Simulation summary

## Sc<sub>2</sub>GeSe<sub>4</sub> in C2/m
DFT-PBEsol results
avg. 1NN shell distance (Se site): 2.729 Å